{"formula": "WPt5", "sg": "R32", "xc": "PBEsol+SOC", "average DOS within approximately ±0.2 eV of the Fermi level [states/eV per atom]": 0.875}
{"formula": "tetragonal Ba2IrN", "sg": "I-42d, tetragonal", "xc": "HSE06 hybrid DFT", "theoretical energy gap [eV]": 0.00}
{"formula": "monoclinic BaGe2NbN5", "sg": "P21/c, monoclinic", "xc": "r2SCAN meta-GGA", "E_form [eV per atom]": -0.70}
{"formula": "orthorhombic NiIr5", "sg": "Cmmm, orthorhombic", "xc": "r2SCAN meta-GGA", "Ni 3d partial density of states at the Fermi level per eV per Ni atom": 1.00, "Ir 5d partial density of states at the Fermi level per eV per Ir atom": 0.94}
{"formula": "84.4HfO2–15.6Al2O3 glass (mol%)", "xc": "r2SCAN+rVV10", "remark": "a learned potential made the glass; this method failed its lab check; its conductivities tend to be low", "thermal conductivity at 100 K from Allen-Feldman theory [W/m-K]": 0.379, "thermal conductivity at 150 K from Allen-Feldman theory [W/m-K]": 0.538, "thermal conductivity at 200 K from Allen-Feldman theory [W/m-K]": 0.664, "thermal conductivity at 250 K from Allen-Feldman theory [W/m-K]": 0.759, "thermal conductivity at 400 K from Allen-Feldman theory [W/m-K]": 0.917, "thermal conductivity at 500 K from Allen-Feldman theory [W/m-K]": 0.968}
{"formula": "CsLiPuCl4", "sg": "P21/m", "xc": "r2SCAN+rVV10 shifted to the HSE06 gap", "theoretical absorption onset energy minus bandgap [eV]": 0.00, "lowest photon energy with direct absorption coefficient α_dir ≥ 10 μm⁻¹ [eV]": 1.34, "ideal solar cell efficiency η (thickness L = 0.5 μm, direct absorption) [%]": 29.5}
{"formula": "cubic Cs2SiH6", "sg": "Fm-3m, cubic", "xc": "r2SCAN meta-GGA", "E_form [eV per atom]": -0.28}
{"formula": "BaMg(CO3)2", "sg": "R-3c", "xc": "r2SCAN+U, scaled to measurement", "Mn²⁺ emission energy (r2SCAN+U) [eV]": 1.90}